Simulation summary

DFT (LDA) predicts that KSrHgSb (F4̄3m) has an electron effective mass m* of 0.22 m0.

r2SCAN+U predicts that Pr₂CoPtO₆ (P2₁/c) has a second-order elastic constant C44 of 79.4 GPa, a second-order elastic constant C55 of 55.4 GPa, a second-order elastic constant C66 of 62.5 GPa, a second-order elastic constant C15 of -8.7 GPa, a second-order elastic constant C25 of -3.9 GPa and a second-order elastic constant C35 of 9.6 GPa.